Calculated properties

β-Si3N4 in P6_3/m, Mg_Si–O_i complex by r2SCAN (remark: Mg_Si–O_i can rearrange into a lower defect) => metastable (−2/−3) CTL above the VBM 3.07 eV
monoclinic ZrO2 in P21/c, Mg on Zr's site next to Ti on Zr's site by r2SCAN => metastable (0/−1) CTL above the VBM 0.76 eV, metastable (−1/−2) CTL above the VBM 0.35 eV
alpha-quartz GeO2 in P3_121, P_Ge–V_Ge complex by HSE06 (remark: P_Ge–v_Ge can rearrange into a lower defect) => metastable (−1/−2) CTL above the VBM 4.61 eV, metastable (−1/−2) CTL below the CBM 0.85 eV
Si, As_Si–F_i complex by HSE06 => metastable (+2/+1) CTL above the VBM 0.71 eV, metastable (+2/+1) CTL below the CBM 0.43 eV
InGaZnO4 in P2/m, Hf on In's site next to a vacancy of In, an ordered alloy by HSE06 (remark: Hf_In–v_In can rearrange into a lower defect) => metastable (0/−1) CTL above the VBM 0.77 eV, metastable (0/−1) CTL below the CBM 2.21 eV
HfZrO4 in Pc, V_O–H_i complex, an ordered alloy by HSE06 (remark: the atom fills the vacancy) => metastable (+2/+1) CTL above the VBM 1.18 eV, metastable (+2/+1) CTL below the CBM 4.41 eV, metastable (+1/0) CTL above the VBM 5.00 eV, metastable (+1/0) CTL below the CBM 0.59 eV, metastable (0/−1) CTL above the VBM 4.81 eV, metastable (0/−1) CTL below the CBM 0.77 eV
CdTe, As_Te–P_Te complex by HSE06 => metastable (0/−1) CTL above the VBM 0.50 eV, metastable (0/−1) CTL below the CBM 1.01 eV, metastable (−1/−2) CTL above the VBM 0.53 eV, metastable (−1/−2) CTL below the CBM 0.98 eV
monoclinic HfO2, Mg_Hf–H_i complex by HSE06 (remark: the host may rearrange around Mg_Hf–H_i(+1)) => metastable (+1/0) CTL above the VBM 1.33 eV, metastable (+1/0) CTL below the CBM 4.36 eV
GaAs, N_As–Li_i complex by r2SCAN (remark: the host may rearrange around N_As–Li_i(-1)) => metastable (0/−1) CTL above the VBM 0.85 eV
ZnO, Cu_Zn–V_O complex by r2SCAN => metastable (+1/0) CTL above the VBM 1.05 eV, metastable (0/−1) CTL above the VBM 0.78 eV
monoclinic Ga2O3, Ca_Ga–N_O complex by r2SCAN (remark: Ca_Ga–N_O(+1) has rearranged away from the named sites; the host may rearrange around Ca_Ga–N_O(+1)) => metastable (+2/+1) CTL above the VBM 0.17 eV, metastable (+1/0) CTL above the VBM 1.35 eV